DFT results

formula; space group; system; method; remark; result
HgAg2GeTe3S; Cm; -; HSE; -; calculated lowest direct bandgap 0.75 eV
W3Ta2Hf; P-3m1; -; r²SCAN; -; atomic volume 17 Å³ per atom
BiLiGe3Te5; R3m; -; r²SCAN+rVV10; -; atomic volume 28 Å³ per atom
NiTiAs; Pnma; -; r²SCAN; -; "perceptual lightness L* 76; a* (CIELAB colour) 3; colour coordinate b* 0.00; CIELAB chroma C* 3"
Ni4MoP; P2_1/m; -; r²SCAN; the magnetic order is undecided; net spin moment 0.2 μB per atom
skippenite (Bi2TeSe2); -; -; optB86b-vdW; -; "energy barrier for interlayer sliding 4.42 meV Å⁻²; interlayer sliding barrier (at the harder gap if there are two) 4.42 meV Å⁻²"
Ga2Sc2La2O; I4/mmm; -; r²SCAN; -; "La 5d PDOS at E_F (states/eV/La atom) 0.63; La 4f PDOS at E_F (states/eV/La atom) 0.057; Sc 3d PDOS at E_F (states/eV/Sc atom) 0.14; Ga 4s PDOS at E_F (states/eV/Ga atom) 0.012; Ga 4p PDOS at E_F (states/eV/Ga atom) 0.24; O 2p PDOS at E_F (states/eV/O atom) 0.017"
ZrAs2O5; C2/c; -; r²SCAN+rVV10; -; atomic volume 14 Å³ per atom
Sc5Si3; P6_3/mcm; -; r²SCAN; -; net spin moment 0.0 μB per atom
Na2ZnS2; Ibam; at 300 K; r²SCAN; -; "lattice thermal conductivity along the a axis within a single 100 nm grain 1.4 W/mK; κ_L along b in a single 100 nm grain 0.86 W/mK; κ_L along c in a single 100 nm grain 1.1 W/mK"
Au3PtZr2; P4mm; -; r²SCAN; -; "modulus of elasticity in shear 61.9 GPa; E-modulus 166 GPa; Poisson's ratio ν 0.34; calculated density 14.6 g/cc; bulk modulus (K) 171 GPa; universal anisotropic index 1.6"
Ga2TeS2; I4_1md; at 600 K; r²SCAN+rVV10; -; "phonon frequency below which 50% of the heat is carried 27 1/cm; phonon frequency below which 90% of the heat is carried 91 1/cm"